Computed values

Crystal & Space group & Method & Remark & Result \\
\hline
Cr1 Ir1 Ti1 Zn1 & F$\bar{4}$3m, No. 216 & DFT (LDA) & another spin order may be lower & net magnetic moment 2.88 μB per formula unit \\
Au6 Cd1 Gd1 & Fm$\bar{3}$m, No. 225 & DFT (r2SCAN) & - & total spin moment per formula unit 0.00 μB \\
Ge2 Mn2 U1 & I4/mmm, No. 139 & HISS & other calculations of this phase find no net moment & net magnetic moment 11.25 μB per formula unit \\
B2 Fe1 Ti1 & Pmn2$_1$, No. 31 & DFT (PBE) & not the ground state & net magnetic moment 1.31 μB/formula unit \\
Sc2TiAlGe & P4mm & DFT (PBE) & - & magnetic moment 0.00 μB/formula unit \\
B1 C1 Zr4 & Imma, No. 74 & DFT (r2SCAN) & - & net moment per formula unit 0.00 μB \\
Cr1 O4 Ti1 & I$\bar{4}$m2, No. 119 & r2SCAN+rVV10 & the magnetic order is undecided & magnetic moment per formula unit 2.00 μB \\
Co2 In1 Na1 Se4 & P$\bar{3}$m1, No. 164 & r2SCAN+rVV10 & - & total spin moment per formula unit 0.00 μB \\